DFT results

| Crystal | Space group | System | Functional | Remark | Result |
|---|---|---|---|---|---|
| Na2Ga2GeO6 | C2/m | point defect Va_Na | r2SCAN with HSE06 band edges | further charges may be stable | transition level above valence band (0/-1) 1.27 eV; transition level below conduction band (0/-1) 3.88 eV |
| AgTaO3 | R-3c | point defect Va_O | HSE06 | further charges may be stable | transition level above valence band (+2/0) 2.77 eV; transition level below conduction band (+2/0) 0.61 eV |
| LiMg2RuH7 | P63/mmc | point defect Li_Mg | r2SCAN with HSE06 band edges | - | transition level above valence band (+3/+1) 1.78 eV; transition level below conduction band (+3/+1) 2.76 eV; transition level above valence band (+1/-1) 2.46 eV; transition level below conduction band (+1/-1) 2.09 eV |
| hexagonal Rb3Sb | P63/mmc | point defect Rb_i | r2SCAN+rVV10 with HSE06 band edges | - | transition level above valence band (+1/0) 0.63 eV; transition level below conduction band (+1/0) 0.02 eV |
| Zn4V2O9 | P21 | point defect H_i | HSE06 | - | transition level above valence band (+1/0) 2.63 eV; transition level below conduction band (+1/0) 1.36 eV |
| rutile SnO2 | P42/mnm | interstitial O | DD-RSH-CAM | - | transition level above valence band (+2/+1) 1.42 eV; transition level below conduction band (+2/+1) 2.71 eV; transition level above valence band (+1/0) 1.48 eV; transition level below conduction band (+1/0) 2.65 eV |
| Sr5Al2Sb6 | Pnma | Ge on Sb's site, site 8d at 0.17 0.56 0.17 | HSE06 | further charges may be stable | transition level above valence band (0/-1) 0.20 eV; transition level below conduction band (0/-1) 1.10 eV |
| Ba2NH | R-3m | point defect S_N | HSE06 | further charges may be stable | transition level above valence band (+1/0) 1.98 eV; transition level below conduction band (+1/0) 0.00 eV |
| monoclinic Ga2O3 | - | Zn_Ga-N_O | r²SCAN | N_O–Zn_Ga(+1) is lower with its parts further apart; N_O–Zn_Ga(+1) has rearranged away from the named sites; the host may rearrange around N_O–Zn_Ga(+1) | transition level above valence band (+2/+1) 0.80 eV; transition level above valence band (+1/0) 0.64 eV |
| CuPdSbS3 | P212121 | point defect Pd_Sb | HSE06 | - | transition level above valence band (0/-1) 0.30 eV; transition level below conduction band (0/-1) 1.04 eV |
| La3ZnGaSe7 | P63 | Ni on Zn's site | HSE06 | - | transition level above valence band (0/-1) 0.60 eV; transition level below conduction band (0/-1) 1.85 eV; transition level above valence band (-1/-2) 1.98 eV; transition level below conduction band (-1/-2) 0.47 eV |
| Ba4Bi2O | I4mm | point defect Va_Ba, crystallographic site 4b, atomic coordinates (0, 0.5, 0.16) | r2SCAN+rVV10 with HSE06 band edges | further charges may be stable | transition level above valence band (-1/-2) 0.09 eV; transition level below conduction band (-1/-2) 0.98 eV |
| 4M-YSeF | - | point defect Va_Se, at (0.16, 0.25, 0.99) on a 2e lattice site | DD-RSH-CAM | further charges may be stable | transition level above valence band (+2/+1) 2.80 eV; transition level below conduction band (+2/+1) 0.90 eV; transition level above valence band (+1/0) 3.22 eV; transition level below conduction band (+1/0) 0.49 eV |
| AgInTeS | Cc | point defect Sn_In | DD-RSH-CAM | - | transition level above valence band (+1/0) 1.36 eV; transition level below conduction band (+1/0) 0.08 eV; transition level above valence band (0/-1) 1.39 eV; transition level below conduction band (0/-1) 0.05 eV |
| o-HfO2 | Pca21 | Y_Hf-Al_Hf | HSE06 | the host may rearrange around Al_Hf–Y_Hf(+2); the host may rearrange around Al_Hf–Y_Hf(+1) | transition level above valence band (+2/+1) 0.48 eV; transition level below conduction band (+2/+1) 5.61 eV |
| ordered Ba0.5Sr0.5CuSeF | P4mm | point defect N_Se, Wyckoff position 1a (0, 0, 0.5) | r2SCAN with HSE06 band edges | - | transition level above valence band (+1/0) 0.34 eV; transition level below conduction band (+1/0) 2.19 eV; transition level above valence band (0/-1) 1.07 eV; transition level below conduction band (0/-1) 1.46 eV |